Calculated properties

crystal & space group & functional & remark & result \\
\hline
CdHgBe₂Te₄ & P3m1, trigonal & PBEsol & - & unit cell volume 223.0 Å³; number of formula units Z 1 \\
IrPtAg₂Al₄ & P4mm, tetragonal & PBEsol & - & volume of the unit cell (Z = 1) 119.7 Å³; volume per atom 14.96 Å³ \\
NiAgF₄ & Cmmm, orthorhombic & vdW-DF-C09 & - & volume of the conventional unit cell (12 atoms) 154.4 Å³ \\
InAl₄AsSb₂P₂ & Imm2, orthorhombic & PET-OMat-S (machine-learned potential) & - & conventional cell volume 519.0 Å³; number of formula units Z 2; volume per atom 25.95 Å³ \\
yuanjiangite (AuSn) & - & rVV10 & - & volume of the conventional unit cell (Z = 2) 98.84 Å³ \\
NaLaO₂ & I4₁/amd, tetragonal & PBEsol & - & unit cell volume 258.2 Å³; number of formula units Z 4; volume per atom 16.14 Å³ \\
filled skutterudite CaOs₄Sb₁₂ & Im3̄, cubic & PBEsol & - & cell volume 809.0 Å³; number of formula units Z 2 \\
SrB₂C₂ & I4/mcm, tetragonal & LDA & - & volume of the unit cell (20 atoms) 225.8 Å³ \\
LiGaSeS & I2₁2₁2₁, orthorhombic & mBEEF & - & unit-cell volume 345.6 Å³; number of atoms in the cell 16 \\
K₂Bi₂O₅ & P1, triclinic & WC & - & cell volume (Z = 1) 179.5 Å³ \\
Fe7Co & Immm & r²SCAN & - & cell volume (16 atoms) 185.6 Å³ \\
BeMn₂S₂Se & P3m1, trigonal & r²SCAN & not the ground state & cell volume (Z = 1) 123.5 Å³ \\